Simulation summary

We ran HSE06 with spin-orbit coupling where it matters, averaged at 300 K, over all directions on CuAu-I InAlAs$_{2}$ and found that its direction-averaged hole mass from HSE06 is 0.38 m_e.